First-principles data

| Crystal | Symmetry | Theory | Unit-cell volume (hexagonal axes, 36 atoms) [Å³] |
|---|---|---|---|
| Cd₆SeTe₅ | R3 | r²SCAN | 1229 |